DFT results

AM05 predicts that Cd2SSe (P-4m2) has a cell volume of 106.4 Å³ and a number of formula units Z of 1.

PET-MAD-S 1.6 (machine-learned potential) gives rock-salt VN a conventional cell volume of 69.18 Å³, a number of formula units Z of 4 and a volume per atom of 8.648 Å³.

r2SCAN+U predicts that HfMn₃Ba₄O₁₂ (R-3m, no. 166) has a unit cell volume (hexagonal axes, Z = 3) of 800.4 Å³ and a volume per atom of 13.34 Å³.

r²SCAN predicts that SnHf₂Ba₃O₉ (P6₃/mmc, no. 194) has a unit cell volume (30 atoms) of 448.5 Å³.

HSE06 predicts that ZnPtZr (P-62m, no. 189) has a conventional cell volume (9 atoms) of 156.4 Å³.

PET-OMAD-S (machine-learned potential) gives Ti₄SiC₂ (Cmcm, no. 63) a volume of the conventional unit cell of 347.6 Å³, a number of formula units Z of 4 and a volume per atom of 12.41 Å³.

HSE06 predicts that CrAl₂La₂SrO₉ (I4/mmm, no. 139) has a volume of the unit cell of 653.4 Å³ and a number of atoms in the cell of 60.

r2SCAN+SOC gives chalcopyrite InCuTe₂ a volume of the unit cell (16 atoms) of 485.5 Å³.

r²SCAN gives Cu3CdZnIn (Pmma) a cell volume V (12 atoms) of 178.3 Å³ and a volume per atom of 14.86 Å³.

LDA predicts that CrVB (Ima2, no. 46) has a unit-cell volume (Z = 4) of 113.9 Å³ and a volume per atom of 9.495 Å³.

r2SCAN+rVV10 predicts that Ta₁₈As₅Se₄ (P4/nmm, no. 129) has a unit cell volume (Z = 2) of 979.0 Å³.

r2SCAN+rVV10 predicts that Ca₃Li₆Rb₂B₂₄F₈ (P4/mmm, no. 123) has a conventional cell volume (Z = 1) of 445.9 Å³.